Task: estimate the r2SCAN result for YHfNi$_2$P$_2$ (P6$_3$/mmc).
Answer: resistivity times mean free path along worst axis 21.0 ×10⁻¹⁶ Ω m²

Q: What does r2SCAN give for NaInSnF$_6$ (P312) (+1% biaxial (0001) strain at constant perpendicular cell length)?
A: The lowest optical phonon at the zone centre (negative if imaginary) is 49.66 cm⁻¹.

Task: estimate the band alignment in G0W0 (on r2SCAN's bands) result for TlAsO$_3$(0001) (R$\bar{3}$).
Answer: surface ionisation energy by G0W0 6.45 eV and surface electron affinity by G0W0 at the most stable face 2.02 eV

Q: What does r2SCAN + spin-orbit coupling give for holes in GeF3 (Fm-3m)?
A: The highest power factor over relaxation time (300 K) is 34 ×10¹⁰ W/(m K² s), the highest power factor over relaxation time (600 K) is 55 ×10¹⁰ W/(m K² s) and the highest power factor over relaxation time (900 K) is 70 ×10¹⁰ W/(m K² s).

Task: estimate the r2SCAN shifted to the HSE06 gap + spin-orbit coupling result for KNa$_2$BiCl$_6$ (R3).
Answer: onset of direct absorption at 1 per μm 4.00 eV, theoretical onset above band gap 0.00 eV, onset of direct absorption at 10 per μm 4.00 eV, direct absorption at 589 nm 0.00 per μm and efficiency of an ideal solar cell 0.5 μm thick by direct absorption 0.0 %

Task: estimate the PET-OMAD-S (machine-learned potential) result for Pb$_5$HgSe$_6$ (C2/m).
Answer: formation energy -0.45 eV per atom

Q: What does r2SCAN give for La$_2$ZrPd$_3$Ge$_4$ (P$\bar{4}$m2)?
A: The shear modulus is 37.4 GPa, the Young's modulus is 101 GPa, the Poisson ratio is 0.35, the density is 7.93 g/cm³, the hydrostatic bulk modulus is 109 GPa and the universal anisotropy index is 0.10.

Task: estimate the r2SCAN+rVV10 result for HgZnTe$_2$ (Pna2$_1$).
Answer: electrons per atom (filled shells, Hg 5d) 10, band centre from the valence band top (filled shells, Hg 5d) -6.97 eV, electrons per atom (filled shells, Zn 3d) 10, band centre from the valence band top (filled shells, Zn 3d) -7.08 eV, electrons per atom (filled shells, Te 5s) 1.9 and band centre from the valence band top (filled shells, Te 5s) -11.30 eV

Task: estimate the r2SCAN result for InRuCa2N (P4/mmm, #123).
Answer: permittivity at 633 nm (ε1) -11 and permittivity at 633 nm (ε2) 17

Q: What does r2SCAN give for LaY$_3$O$_6$ (Ia$\bar{3}$)?
A: The field gradient Vzz (La) is 25.9 ×10²¹ V/m², the field gradient's asymmetry (La) is 0.00, the quadrupole coupling size (La) is 129 MHz, the highest NQR line (La) is 27.7 MHz, the field gradient Vzz (Y) is -4.96 ×10²¹ V/m² and the field gradient's asymmetry (Y) is 0.35.

Q: What does HSE06 give for BiTaO4 (C2/c)?
A: The formation energy is -2.25 eV per atom.

Q: What does r2SCAN+U+rVV10 give for RbCo$_2$CrCl$_8$ (R$\bar{3}$)?
A: The magnetisation is 0.12 T.

Q: What does TM give for Au substituting for Pd in Ba4PdAg3 (Pmm2) (1 in 4)?
A: The density of states within about 0.4 eV of the Fermi level is 0.732 states/eV per atom.

Q: What does r2SCAN+SOC give for WRu$_2$Ir (Cmcm)?
A: The density of states within about 0.2 eV of the Fermi level is 0.603 states/eV per atom.

Q: What does r2SCAN+rVV10 give for Ca2AsP (P3m1)?
A: The mean Bader charge (Ca) is 1.42 e, the mean Bader charge (As) is -1.34 e and the mean Bader charge (P) is -1.49 e.

Task: estimate the r2SCAN+rVV10 result for CaMgCl$_4$ (P2/m).
Answer: energy above hull 40 meV/atom, cohesive energy 4.03 eV/atom and density 2.30 g/cm³

Q: What does r2SCAN+rVV10 give for AlPSe (C2/m) (T = 300 K)?
A: The median speed (heat carriers along the best direction) is 2.5 km/s and the median lifetime (heat carriers along the best direction) is 13 ps.

Task: estimate the r2SCAN result for LaNi$_6$Al$_6$ (Immm).
Answer: states at the Fermi level per eV per atom of its element (La 5d) 0.71, states at the Fermi level per eV per atom of its element (La 4f) 0.072, states at the Fermi level per eV per atom of its element (Ni 3d) 0.58 and states at the Fermi level per eV per atom of its element (Al 3p) 0.39

Task: estimate the r2SCAN result for AgCoSe$_4$ (P2/m).
Answer: formation energy -0.16 eV per atom

Q: What does r2SCAN+rVV10 give for RuHg2KCl8 (P-1, #2)?
A: The magnetic moment is 0.00 μB per atom.

Task: estimate the r2SCAN + spin-orbit coupling result for holes in Sr$_2$ZnAs$_2$ (Cmc2$_1$) (remark: The undoped crystal's own electrons and holes change the coefficient by 10 μV/K or more up to 10¹⁸ per cm³ at 900 K, and the second set's often at heavier doping and lower temperature too. Those values hang on the gap, and on giving electrons and holes the same relaxation time. r2SCAN usually makes a gap too narrow. HSE06 gives these bands a gap of 1.12 eV).
Answer: Seebeck coefficient at 900 K (doping 1e+18 per cm³) 541 μV/K, Seebeck coefficient at 900 K (doping 1e+19 per cm³) 405 μV/K, Seebeck coefficient at 900 K (doping 1e+20 per cm³) 225 μV/K and Seebeck coefficient at 900 K (doping 1e+21 per cm³) 96 μV/K

Q: What does HSE06 give for AuGaSe$_2$O$_8$ (C2/m)?
A: The lowest optical phonon at the zone centre (negative if imaginary) is -83.41 cm⁻¹.

Task: estimate the r2SCAN+rVV10 with HSE06 band edges result for a S$_{\mathrm{i}}$ center in MgCd$_3$S$_4$ (P$\bar{4}$3m) (in the growth regime where the defect forms most readily).
Answer: formation energy with Fermi level at valence band top (charge +4) 1.46 eV, formation energy with Fermi level at valence band top (charge +3) 1.01 eV, formation energy with Fermi level at valence band top (charge +2) 0.61 eV, formation energy with Fermi level at valence band top (charge +1) 0.91 eV, formation energy with Fermi level at valence band top (charge 0) 1.54 eV and formation energy with Fermi level at valence band top (charge -2) 7.12 eV

Task: estimate the r2SCAN+rVV10 result for SrCuAlTe3 (P21/m).
Answer: electrons per atom (filled shells, Cu 3d) 9.8, band centre from the valence band top (filled shells, Cu 3d) -2.71 eV, electrons per atom (filled shells, Al 3p) 1.9, electrons per atom (filled shells, Te 5s) 1.7, band centre from the valence band top (filled shells, Te 5s) -11.60 eV and electrons per atom (filled shells, Te 5p) 4.8

Task: estimate the r2SCAN result for BaSrYBiO$_6$ (P222).
Answer: electron density of states mass 0.59 m_e, effective density of conduction states at 300 K 1.1e+19 per cm³, distance to the next conduction band 0.06 eV, hole mass 3.3 m_e, hole density of states mass 3.6 m_e and effective density of valence states at 300 K 1.7e+20 per cm³

Q: What does r2SCAN give for Rb2CaMgSb2 (Ima2)?
A: The formation energy is -0.85 eV per atom.

Task: estimate the r2SCAN result for the Se$_{\mathrm{P}}$–v$_{\mathrm{P}}$ center in zinc-blende InP (remark: at or just beyond a band edge in HSE06).
Answer: transition level above valence band (+4/+2) -0.40 eV

Task: estimate the r2SCAN result for CuS$_2$O$_7$ (P$\bar{1}$).
Answer: highest phonon frequency 1373 cm-1, highest longitudinal phonon frequency at gamma 1373 cm-1, mean phonon frequency 517 cm-1, Debye temperature of the mean phonon frequency 992 K, widest phonon gap 234 cm-1 and zero point energy 96.1 meV/atom

Q: What does PBEsol+D3 give for CaSrSeTe (R3m)?
A: The electron effective mass is 0.35 electron masses.

Task: estimate the r2SCAN result for Sr$_7$Ag$_2$Al$_6$F$_{34}$ (C2/m).
Answer: electron mass (along c) 0.79 m_e, electron mass (normal to the bc plane) 1.4 m_e and electron mass (along b) 1.5 m_e

Task: estimate the r2SCAN+SOC result for a Ta$_{\mathrm{V}}$ center (site 1 of 2) in V$_3$Ru (Cmcm) (dopant: Ta, 4.17%).
Answer: density of states within about 0.4 eV of the Fermi level 0.658 states/eV per atom

Task: estimate the PBEsol result for Nb$_3$Ti$_2$Mo$_4$ (P$\bar{3}$m1) (remark: without LO-TO splitting).
Answer: highest zone-center phonon 262 cm⁻¹